At the r2SCAN level, NiRuSe4 (space group P21/c) shows a nearest-neighbour spacing d(Se–Se) of 2.42 angstrom, a nearest-neighbour Ru–Se distance of 2.48 angstrom and a nearest-neighbour Ni–Se distance of 2.52 angstrom.
At the r2SCAN level, skutterudite CeFe₄As₁₂ shows a calculated band-gap energy of 0.0 eV. In experiments on CeFe4As12 (Im-3), the band gap is 0.01 eV (filled skutterudite, polycrystal, from resistivity; single crystal metallic above 150 K, electrical resistivity).
At the r2SCAN+U level, the neutral vanadium vacancy in alpha-VO(TeO₃) (space group P2₁/c) (at the V-rich extreme) shows an E_form of 7.3 eV.
At the Stillinger-Weber (force field) level, CdZnSSe (space group R3m) (-1.5% [0001] uniaxial strain) shows an atomic volume of 23 Å^3/atom.
At the r2SCAN+U+rVV10 level, NaAgVBr6 (space group C2) shows an atomic volume of 28 Å^3/atom.
At the r2SCAN + spin-orbit coupling level, electrons in HgGeS (space group P3m1) (remark: The undoped crystal's own electrons and holes change the coefficient by 10 μV/K or more up to 10¹⁹ per cm³ at 900 K, and the second set's often at heavier doping and lower temperature too. Those values hang on the gap, and on giving electrons and holes the same relaxation time. r2SCAN usually makes a gap too narrow. HSE06 gives these bands a gap of 0.94 eV) shows a thermoelectric power at 600 K and a carrier density of 1e+18 cm⁻³ of -520 μV K⁻¹, a thermoelectric power at 600 K and a carrier density of 1e+19 cm⁻³ of -327 μV K⁻¹, a thermoelectric power at 600 K and a carrier density of 1e+20 cm⁻³ of -147 μV K⁻¹ and a thermoelectric power at 600 K and a carrier density of 1e+21 cm⁻³ of -55 μV K⁻¹.
According to r2SCAN+rVV10, IrSb₃S₆ (space group P2₁/m) (absolute temperature 600 K) has a cubic force at classical thermal amplitudes (% of harmonic) of 23, a four-phonon share of heat-carrying phonon scattering in per cent of 16 and a tunnelling contribution as a percentage of thermal conductivity of 19.
According to r2SCAN, In5As3Se3 (space group Cm) has a net spin moment of 0.0 μ_B/atom.
According to r2SCAN, Pd₄CuAu₃ (space group I4/mmm) has an interband ε2 at 0.5 eV of 40, an interband ε2 at 0.75 eV of 31, an interband ε2 at 1 eV of 27, an interband ε2 at 1.25 eV of 25, an interband ε2 at 1.5 eV of 21 and an interband ε2 at 2 eV of 15.
At the HSE06 level, FrYTe₂ (space group R3̄m) shows a calculated min. direct gap of 2.40 eV, a calculated band gap including spin-orbit coupling of 1.62 eV and a calculated lowest direct bandgap including spin-orbit interaction of 2.09 eV.
At the HSE06 level, SrCaSi (space group Pnma) shows a calculated band-gap energy of 0.8 eV.
At the r2SCAN+rVV10 level, C₁₂H₁₆B₂Mg (space group P2₁/c) shows an electric field gradient Vzz at Mg of -1.66 ×10²¹ V/m², an asymmetry parameter η of the Mg EFG tensor of 0.43, a Mg quadrupolar coupling magnitude of 7.97 MHz, a highest nuclear quadrupole resonance frequency of magnesium of 2.31 MHz, an electric field gradient Vzz at B of 3.17 ×10²¹ V/m² and an asymmetry parameter η of the B EFG tensor of 0.05.